Simulation summary

formula & symmetry & theory & result \\
\hline
Ta3B4 & #71 & MS-PBEl & cell volume V (Z = 2) 144.0 Å³ \\
Ag8Ni & #139 & HSE & cell volume V (18 atoms) 303.5 Å³; volume per atom 16.86 Å³ \\
Sr6Sb2N & #14 & r²SCAN+rVV10 & unit cell volume (18 atoms) 581.8 Å³ \\
Bi2SbTe3 & P-3m1 & rev-vdW-DF2 & unit cell volume (6 atoms) 203.4 Å³ \\
Y3TaSe7 & #63 & r²SCAN & volume of the conventional unit cell 1171 Å³; number of formula units Z 4; volume per atom 26.62 Å³ \\
sodium triborate (NaB3O5) & #5 & HSE & unit cell volume 203.6 Å³; number of formula units Z 2; volume per atom 11.31 Å³ \\
NbPdAl & P63/mmc & SevenNet-0 (machine-learned potential) & unit-cell volume 96.82 Å³; number of atoms in the cell 6 \\
Ba3Lu2S6 & #139 & r²SCAN & volume of the conventional unit cell (Z = 2) 645.8 Å³ \\
ZnIn2S2TeSe & #1 & HSE & unit cell volume 194.0 Å³; number of atoms in the cell 7 \\
NaSbTe2 & #166 & PET-OMat-S (machine-learned potential) & conventional cell volume (hexagonal axes) 389.0 Å³; number of atoms in the cell 12; volume per atom 32.42 Å³ \\
L10 FeNi & #123 & EAM (force field) & unit-cell volume (2 atoms) 22.67 Å³ \\
In2AuAlSb2P2 & P1 & r²SCAN & unit cell volume (Z = 1) 210.5 Å³; volume per atom 26.31 Å³ \\
Sc3PS2 & #71 & PET-OMat-S (machine-learned potential) & volume of the unit cell 218.1 Å³; number of formula units Z 2; volume per atom 18.17 Å³ \\
strontium hexaboride (SrB6) & #221 & AM05 & unit cell volume (7 atoms) 72.93 Å³ \\
Ni2AgAl3 & Cmmm & optB86b-vdW & conventional cell volume 159.6 Å³; number of formula units Z 2 \\
HfZr3O8 & #115 & r²SCAN & unit cell volume 171.2 Å³; number of formula units Z 1 \\
Co4GePb & #187 & GGA-PBE & unit-cell volume 80.54 Å³; number of atoms in the cell 6 \\
Ni8As2P & #12 & GGA-PBEsol & cell volume (Z = 2) 247.0 Å³ \\
B2 HfCo & Pm-3m & GGA-PBE & unit cell volume 31.82 Å³; number of atoms in the cell 2 \\
TlBiBr4 & #65 & PET-OMAD-S (machine-learned potential) & volume of the conventional unit cell (12 atoms) 466.8 Å³ \\
In2B4AsPSb4 & #8 & r²SCAN & unit-cell volume (24 atoms) 502.3 Å³ \\
Pr5Pt3Au & P63/mcm & r²SCAN & conventional cell volume 472.5 Å³; number of atoms in the cell 18 \\
Ba3Sn2MoO9 & #12 & r²SCAN+U & unit cell volume 419.7 Å³; number of atoms in the cell 30 \\
TiTa2VS8 & P2/m & r²SCAN+D3(BJ) & volume of the conventional unit cell 229.0 Å³; number of atoms in the cell 12 \\